Task: estimate the r2SCAN result for SrPdIn [Pnma].
Answer: volume of the conventional unit cell 298.5 Å³ and number of formula units Z 4

Task: estimate the PBEsol result for BaMgIn3 [I-4m2].
Answer: unit-cell volume 285.4 Å³ and number of formula units Z 2

Q: What does HSE06 give for Ni2CuAl3 [Cmmm]?
A: The cell volume V is 146.3 Å³ and the number of atoms in the cell is 12.

Task: estimate the r2SCAN result for V3WMo8 [Immm].
Answer: volume of the conventional unit cell 360.5 Å³, number of atoms in the cell 24 and volume per atom 15.02 Å³

Task: estimate the r2SCAN result for Ta2Mo5 [I4/mmm].
Answer: unit cell volume 227.1 Å³, number of atoms in the cell 14 and volume per atom 16.22 Å³

Q: What does r2SCAN give for SrZnOTe [Cmc21]?
A: The unit-cell volume is 379.7 Å³ and the number of formula units Z is 4.

Task: estimate the r²SCAN+rVV10 result for C5H4CdN10 [P-1].
Answer: cell volume 444.4 Å³ and number of formula units Z 2

Q: What does SevenNet-l3i5+D3(BJ) (machine-learned potential) give for HfZrTi2O8 [P-1]?
A: The cell volume is 139.6 Å³ and the number of formula units Z is 1.

Q: What does rigid-ion Morse (force field) give for SnSi3O8 [P3m1]?
A: The unit cell volume (12 atoms) is 235.6 Å³.

Task: estimate the HSE06 result for In2AlNSb2 [P3m1].
Answer: conventional cell volume (6 atoms) 154.7 Å³

Task: estimate the HSEsol result for CsNa2Ge3S6 [P-1].
Answer: cell volume V (Z = 2) 671.3 Å³

Q: What does r²SCAN+D3(BJ) give for HfSe2I2 [P-1]?
A: The volume of the conventional unit cell (10 atoms) is 320.0 Å³.